According to r²SCAN, SrAl3Si (space group I4mm) has a mean interband ε2 from 800 to 2500 nm of 20.
At the HSE level, InSnS3 (space group P-31m) shows a computed band gap of 1.00 eV.